DFT results

Compound & Space group & Functional & Result \\
\hline
Cs3PtP2 & C2/c & r2SCAN+rVV10 & energy above hull 40 meV/atom; cohesive energy 3.15 eV/atom; states at Fermi level 0.13 per eV per atom; unenhanced Sommerfeld coefficient 1.80 mJ/(mol K²); density 5.36 g/cm³; formation energy with spin-orbit coupling -0.549 eV/atom \\
Ba4Zn6F19 & I23 & r2SCAN & energy above hull 72 meV/atom; cohesive energy 4.32 eV/atom; states at Fermi level 0.07 per eV per atom; unenhanced Sommerfeld coefficient 4.9 mJ/(mol K²); density 5.09 g/cm³ \\
Pd₃Au₃Al₂ & P6̄2m, No. 189 & r2SCAN & energy above hull 51 meV/atom; cohesive energy 4.22 eV/atom; states at Fermi level 0.41 per eV per atom; unenhanced Sommerfeld coefficient 7.76 mJ/(mol K²); density 12.75 g/cm³; formation energy with spin-orbit coupling -0.508 eV/atom \\
CaRuZn & Imma, No. 74 & r2SCAN & energy above hull 0.0 meV/atom; cohesive energy 3.47 eV/atom; states at Fermi level 0.53 per eV per atom; unenhanced Sommerfeld coefficient 3.72 mJ/(mol K²); density 6.36 g/cm³ \\
Ti₄AlC₂P & P6̄m2, No. 187 & r2SCAN & energy above hull 62 meV/atom; cohesive energy 6.06 eV/atom; states at Fermi level 0.51 per eV per atom; unenhanced Sommerfeld coefficient 9.68 mJ/(mol K²); density 4.28 g/cm³ \\
YFe₂Ga & Pmma, No. 51 & r2SCAN & energy above hull 87 meV/atom; cohesive energy 4.37 eV/atom; states at Fermi level 0.53 per eV per atom; unenhanced Sommerfeld coefficient 5.00 mJ/(mol K²); density 6.55 g/cm³ \\
Ba₃Pd₃Zn & Cmcm, No. 63 & r2SCAN & energy above hull 30 meV/atom; cohesive energy 3.38 eV/atom; states at Fermi level 0.54 per eV per atom; unenhanced Sommerfeld coefficient 8.96 mJ/(mol K²); density 6.78 g/cm³ \\
YRhIr & Imma, No. 74 & r2SCAN & energy above hull 0.0 meV/atom; cohesive energy 6.39 eV/atom; states at Fermi level 0.49 per eV per atom; unenhanced Sommerfeld coefficient 3.48 mJ/(mol K²); density 12.01 g/cm³; formation energy with spin-orbit coupling -0.835 eV/atom \\
La2PdGa3 & P63/mmc & r2SCAN & energy above hull 106 meV/atom; cohesive energy 4.16 eV/atom; states at Fermi level 0.44 per eV per atom; unenhanced Sommerfeld coefficient 6.24 mJ/(mol K²); density 7.82 g/cm³ \\
BaCaPtGa & Amm2, No. 38 & r2SCAN & energy above hull 86 meV/atom; cohesive energy 3.88 eV/atom; states at Fermi level 0.57 per eV per atom; unenhanced Sommerfeld coefficient 5.36 mJ/(mol K²); density 6.09 g/cm³; formation energy with spin-orbit coupling -0.702 eV/atom \\
Mg₃Ru₂RhSn₃ & P6̄2m, No. 189 & r2SCAN & energy above hull 105 meV/atom; cohesive energy 3.88 eV/atom; states at Fermi level 0.48 per eV per atom; unenhanced Sommerfeld coefficient 10.08 mJ/(mol K²); density 7.75 g/cm³; formation energy with spin-orbit coupling -0.213 eV/atom \\
In2Ti3S6 & P-1 & r2SCAN & energy above hull 58 meV/atom; cohesive energy 4.58 eV/atom; states at Fermi level 0.30 per eV per atom; unenhanced Sommerfeld coefficient 7.7 mJ/(mol K²); density 3.75 g/cm³ \\
HfTiZn4 & Pmmm & r2SCAN & energy above hull 49 meV/atom; cohesive energy 3.07 eV/atom; states at Fermi level 0.65 per eV per atom; unenhanced Sommerfeld coefficient 9.18 mJ/(mol K²); density 8.56 g/cm³; formation energy with spin-orbit coupling -0.243 eV/atom \\
Al2Ti5N3 & R-3m & r2SCAN & energy above hull 9 meV/atom; cohesive energy 5.92 eV/atom; states at Fermi level 0.53 per eV per atom; unenhanced Sommerfeld coefficient 12.4 mJ/(mol K²); density 4.51 g/cm³ \\
NiIrSi & Pnma, No. 62 & r2SCAN & energy above hull 44 meV/atom; cohesive energy 6.02 eV/atom; states at Fermi level 0.66 per eV per atom; unenhanced Sommerfeld coefficient 4.71 mJ/(mol K²); density 12.69 g/cm³; formation energy with spin-orbit coupling -0.526 eV/atom \\
AgIn₅Ga₂ & Cmcm, No. 63 & r2SCAN & energy above hull 79 meV/atom; cohesive energy 2.51 eV/atom; states at Fermi level 0.40 per eV per atom; unenhanced Sommerfeld coefficient 7.52 mJ/(mol K²); density 7.29 g/cm³ \\
2H-AgNiO₂ & P6₃/mmc, No. 194 & r2SCAN & energy above hull 0.0 meV/atom; cohesive energy 4.11 eV/atom; states at Fermi level 0.38 per eV per atom; unenhanced Sommerfeld coefficient 3.60 mJ/(mol K²); density 7.29 g/cm³ \\
Sc2Fe3Ga4 & Fmmm & r2SCAN & energy above hull 61 meV/atom; cohesive energy 4.08 eV/atom; states at Fermi level 0.53 per eV per atom; unenhanced Sommerfeld coefficient 11.16 mJ/(mol K²); density 6.43 g/cm³ \\
Ba4SrFe5O15 & P4/mmm & r2SCAN+U & energy above hull 39 meV/atom; states at Fermi level 0.16 per eV per atom; unenhanced Sommerfeld coefficient 9.2 mJ/(mol K²); density 6.28 g/cm³ \\
Ti₅ZnGa₄ & P4/mmm, No. 123 & r2SCAN & energy above hull 15 meV/atom; cohesive energy 4.10 eV/atom; states at Fermi level 0.51 per eV per atom; unenhanced Sommerfeld coefficient 12.1 mJ/(mol K²); density 6.27 g/cm³ \\
Y₅Ni₂Al & I4/mcm, No. 140 & r2SCAN & energy above hull 33 meV/atom; cohesive energy 4.49 eV/atom; states at Fermi level 0.91 per eV per atom; unenhanced Sommerfeld coefficient 17.04 mJ/(mol K²); density 5.06 g/cm³ \\
CaPd₂Ag₁₀ & Fmmm, No. 69 & r2SCAN & energy above hull 56 meV/atom; cohesive energy 3.11 eV/atom; states at Fermi level 0.30 per eV per atom; unenhanced Sommerfeld coefficient 9.2 mJ/(mol K²); density 9.19 g/cm³ \\
Sc₁₁Mg₉Ag₄ & Cmmm, No. 65 & r2SCAN & energy above hull 0.0 meV/atom; cohesive energy 3.08 eV/atom; states at Fermi level 0.84 per eV per atom; unenhanced Sommerfeld coefficient 47.8 mJ/(mol K²); density 3.55 g/cm³ \\
Ni₂Cu₆Au & R3̄m, No. 166 & r2SCAN & energy above hull 120 meV/atom; cohesive energy 3.91 eV/atom; states at Fermi level 0.41 per eV per atom; unenhanced Sommerfeld coefficient 8.73 mJ/(mol K²); density 10.66 g/cm³; formation energy with spin-orbit coupling 0.095 eV/atom \\
Pd₁₄AuTe & Amm2, No. 38 & r2SCAN & energy above hull 55 meV/atom; cohesive energy 3.98 eV/atom; states at Fermi level 1.17 per eV per atom; unenhanced Sommerfeld coefficient 44.0 mJ/(mol K²); density 12.12 g/cm³; formation energy with spin-orbit coupling -0.037 eV/atom \\
Ba₂CaLaSe₄ & P2/m, No. 10 & r2SCAN+rVV10 & energy above hull 39 meV/atom; cohesive energy 5.02 eV/atom; states at Fermi level 0.27 per eV per atom; unenhanced Sommerfeld coefficient 5.04 mJ/(mol K²); density 5.15 g/cm³ \\
Ti₃Ta₂Mo & P1̄, No. 2 & r2SCAN & energy above hull 78 meV/atom; cohesive energy 5.93 eV/atom; states at Fermi level 1.28 per eV per atom; unenhanced Sommerfeld coefficient 18.06 mJ/(mol K²); density 9.76 g/cm³; formation energy with spin-orbit coupling -0.005 eV/atom \\
LaPt2In & R-3m & r2SCAN & energy above hull 25 meV/atom; cohesive energy 5.43 eV/atom; states at Fermi level 0.49 per eV per atom; unenhanced Sommerfeld coefficient 4.64 mJ/(mol K²); density 11.91 g/cm³; formation energy with spin-orbit coupling -0.965 eV/atom \\
VW₃Cr₂ & P4/mmm, No. 123 & r2SCAN & energy above hull 119 meV/atom; cohesive energy 5.87 eV/atom; states at Fermi level 0.53 per eV per atom; unenhanced Sommerfeld coefficient 7.50 mJ/(mol K²); density 14.05 g/cm³; formation energy with spin-orbit coupling 0.066 eV/atom \\
YZn₁₇Al & R3m, No. 160 & r2SCAN & energy above hull 38 meV/atom; cohesive energy 1.83 eV/atom; states at Fermi level 0.22 per eV per atom; unenhanced Sommerfeld coefficient 9.9 mJ/(mol K²); density 6.97 g/cm³ \\
Pu₃I₃Cl₅ & Amm2, No. 38 & r2SCAN+rVV10 & energy above hull 85 meV/atom; cohesive energy 4.03 eV/atom; states at Fermi level 0.90 per eV per atom; unenhanced Sommerfeld coefficient 23.3 mJ/(mol K²); density 5.26 g/cm³; formation energy with spin-orbit coupling -1.969 eV/atom \\
Au₂Sn₃ & C2/m, No. 12 & r2SCAN & energy above hull 60 meV/atom; cohesive energy 3.38 eV/atom; states at Fermi level 0.37 per eV per atom; unenhanced Sommerfeld coefficient 4.40 mJ/(mol K²); density 9.91 g/cm³; formation energy with spin-orbit coupling -0.065 eV/atom \\